DFT results

We ran PBE on GaSc₆YN₈ (space group Pmm2) and found that its volume of the unit cell is 188.3 Å³ and its number of atoms in the cell is 16. When Pt₄BaSb₁₂ (space group Im3̄) is calculated with r2SCAN, the volume of the unit cell (Z = 2) is 890.5 Å³ and the volume per atom is 26.19 Å³.